1. Sc4As3S (Cmmm), -1% biaxial strain in the (001) plane: HSE06 lowest optical-branch frequency at the BZ center (negative for an imaginary mode) 115.0 cm^-1
2. Rb2RuBr6 (Fm-3m): r²SCAN (remark: doubtful: the run may have ended in a false, metastable or unconverged electronic or spin state) lowest optical-branch frequency at the BZ center (negative for an imaginary mode) -136.2 cm^-1
3. NbRhPb (F-43m): PET-OMAD-S (machine-learned potential) lowest optical-branch frequency at the BZ center (negative for an imaginary mode) 162.0 cm^-1, mean phonon thermal conductivity κph at a temperature of 300 K 10.08 W/(m K), mean κ_lat of the monoisotopic crystal at T = 300 K 10.10 W/(m K)
4. YMoPb (P4/nmm), with the lattice vectors of YMoGe: SevenNet-l3i5 (machine-learned potential) lowest optical-branch frequency at the BZ center (negative for an imaginary mode) 44.76 cm^-1
5. Hg4ZnSeTe4 (R3m): PET-OMAD-S (machine-learned potential) lowest optical-branch frequency at the BZ center (negative for an imaginary mode) 13.67 cm^-1
6. LiOsF6 (R-3): r²SCAN lowest optical-branch frequency at the BZ center (negative for an imaginary mode) 102.6 cm^-1
7. nitrogen(IV) oxide (P-1), P = 2 GPa: rVV10 lowest optical-branch frequency at the BZ center (negative for an imaginary mode) 92.15 cm^-1
8. In3AsS3 (Cm), [001] axis strained uniaxially by +1.5%: HSE06 lowest optical-branch frequency at the BZ center (negative for an imaginary mode) 38.19 cm^-1
9. Rh2CuV (Fm-3m), on the lattice of Rh2CuPb: HSE06 lowest optical-branch frequency at the BZ center (negative for an imaginary mode) 74.64 cm^-1
10. ZrIr2Ga (P4/mmm): MACE-MPA-0 (machine-learned potential) lowest optical-branch frequency at the BZ center (negative for an imaginary mode) 58.16 cm^-1
11. Na2HfWO6 (R-3): r²SCAN (remark: doubtful: two programs disagree under PBEsol) lowest optical-branch frequency at the BZ center (negative for an imaginary mode) -31.19 cm^-1
12. Si3GeTe4I4 (P1), ε_biax = -2.25% in the (010) plane, all other strains zero: r²SCAN+D3(BJ) lowest optical-branch frequency at the BZ center (negative for an imaginary mode) 31.56 cm^-1
13. CaVO2H (P4/mmm): SevenNet-l3i5 (machine-learned potential) (remark: not the ground state; doubtful: it relaxed to a cell whose proportions differ from the given one's by over 8%) lowest optical-branch frequency at the BZ center (negative for an imaginary mode) -385.1 cm^-1
14. HfZr2Rh6Ga3 (Immm), P = 5 GPa: r²SCAN lowest optical-branch frequency at the BZ center (negative for an imaginary mode) 102.8 cm^-1
15. KNaCa2I2Br4 (Amm2): r²SCAN lowest optical-branch frequency at the BZ center (negative for an imaginary mode) 34.38 cm^-1, mean high-frequency relative permittivity 3.089, long-wavelength index of refraction (isotropic average) 1.757
16. K2Na2PbO4 (C2/m): MACE-MPA-0 (machine-learned potential) lowest optical-branch frequency at the BZ center (negative for an imaginary mode) 91.33 cm^-1
17. scheelite lutetium vanadate, P = 10 GPa: HSE06 lowest optical-branch frequency at the BZ center (negative for an imaginary mode) 121.7 cm^-1
18. calcium fluorotitanate (Fm-3m): vdW-DF-cx lowest optical-branch frequency at the BZ center (negative for an imaginary mode) -87.69 cm^-1
19. Be2Mg2SeTe3 (P-4m2), with the lattice vectors of Be2Mg2STe3: PBEsol lowest optical-branch frequency at the BZ center (negative for an imaginary mode) 22.12 cm^-1
20. Ga4Al2N5As (Cm): PET-OMAD-S (machine-learned potential) lowest optical-branch frequency at the BZ center (negative for an imaginary mode) 93.10 cm^-1
21. BiPTe2I2 (Pm): LDA lowest optical-branch frequency at the BZ center (negative for an imaginary mode) 50.08 cm^-1
22. LiIn3 (I4/mmm): r²SCAN lowest optical-branch frequency at the BZ center (negative for an imaginary mode) 68.45 cm^-1
23. MgSeO4 (I-4): PBEsol lowest optical-branch frequency at the BZ center (negative for an imaginary mode) 94.66 cm^-1, mean high-frequency relative permittivity 2.209, long-wavelength index of refraction (isotropic average) 1.486, birefringence (ne − no) 0.007
24. Ti2Nb3N5 (P-6m2): PET-OMat-S (machine-learned potential) lowest optical-branch frequency at the BZ center (negative for an imaginary mode) 106.0 cm^-1